DFT results

* MnGa2AsO8 (space group #65): r²SCAN+U width of hyperbolic range 0.00 eV, mean interband ε2 from 800 to 2500 nm 2.3